Simulation summary

Q: What does DFT (r2SCAN) give for LiAgAl2Se4 (space group I-4)?
A: The unit-cell volume is 382.4 Å³ and the number of atoms in the cell is 16.

Task: estimate the r²SCAN+rVV10 result for C18H3BF12 (space group Aea2).
Answer: volume of the conventional unit cell 1531 Å³ and number of atoms in the cell 136

Task: estimate the DFT (PBEsol) result for RuO2 (space group P42/mnm).
Answer: unit cell volume 61.68 Å³ and number of formula units Z 2

Task: estimate the DFT (PBEsol) result for Ti2Ni2AlBi (space group I-42d).
Answer: volume of the conventional unit cell 398.1 Å³, number of atoms in the cell 24 and volume per atom 16.59 Å³

Q: What does optB88-vdW give for ruthenium diselenide (space group P-3m1)?
A: The unit-cell volume (3 atoms) is 61.36 Å³.

Task: estimate the r²SCAN-L result for In3Al2P3As2 (space group R3m).
Answer: unit cell volume (hexagonal axes) 737.7 Å³, number of formula units Z 3 and volume per atom 24.59 Å³

Task: estimate the vdW-DF3-opt2 result for La4ON2 (space group R-3m).
Answer: conventional cell volume (hexagonal axes, 21 atoms) 435.5 Å³

Q: What does MACE-MPA-0 (machine-learned potential) give for NaCdPbSb (space group F-43m)?
A: The volume of the unit cell (Z = 4) is 458.9 Å³.

Q: What does DFT (r2SCAN) give for Li4SrP3 (space group I4/mmm)?
A: The cell volume V (32 atoms) is 568.6 Å³ and the volume per atom is 17.77 Å³.

Task: estimate the PET-OMat-S (machine-learned potential) result for Nb3N5 (space group Cmcm).
Answer: unit cell volume (32 atoms) 425.3 Å³

Task: estimate the DFT (r2SCAN) result for AlTiTaO6 (space group P42nm).
Answer: conventional cell volume 185.6 Å³ and number of formula units Z 2

Q: What does PBE+D3(BJ) give for W3ReS4Se4 (space group P3m1)?
A: The volume of the unit cell (12 atoms) is 221.1 Å³ and the volume per atom is 18.43 Å³.

Q: What does DFT-LDA give for lead metatantalate (space group P4/mmm)?
A: The cell volume V (Z = 1) is 121.5 Å³.

Q: What does PET-OMAD-S (machine-learned potential) give for Al5P4As (space group I-4m2)?
A: The volume of the unit cell is 418.5 Å³ and the number of formula units Z is 2.

Q: What does HSE12s give for ZrPtNiZn (space group Imm2)?
A: The volume of the unit cell (Z = 2) is 122.9 Å³.

Q: What does DFT (PBEsol) give for La3PdPtGe2 (space group C2/c)?
A: The volume of the conventional unit cell is 685.4 Å³ and the number of formula units Z is 4.

Task: estimate the DFT (r2SCAN) result for Pd14AuSn (space group Amm2).
Answer: volume of the unit cell 492.5 Å³ and number of atoms in the cell 32

Q: What does hybrid DFT (HSE06) give for SrTi(BO3)2 (space group R-3)?
A: The unit cell volume (hexagonal axes) is 337.8 Å³ and the number of formula units Z is 3.

Task: estimate the GAM result for Al6N2P3As (space group P3m1).
Answer: cell volume 209.2 Å³ and number of formula units Z 1

Q: What does DFT (r2SCAN) give for InTi4S8 (space group F-43m)?
A: The cell volume (Z = 4) is 1057 Å³.

Task: estimate the DFT (r2SCAN) result for titanium monotelluride (space group P-6m2).
Answer: unit cell volume 42.48 Å³ and number of formula units Z 1

Task: estimate the DFT (PBE) result for lithium oxide (space group Pnma).
Answer: unit cell volume 94.44 Å³, number of formula units Z 4 and volume per atom 7.870 Å³

Q: What does DFT (PBEsol) give for chalcopyrite AgGaSe2 (space group I-42d)?
A: The unit cell volume is 388.6 Å³ and the number of atoms in the cell is 16.

Task: estimate the DFT (PBEsol) result for ZrW2Mo5 (space group I4/mmm).
Answer: volume of the unit cell 255.0 Å³, number of atoms in the cell 16 and volume per atom 15.94 Å³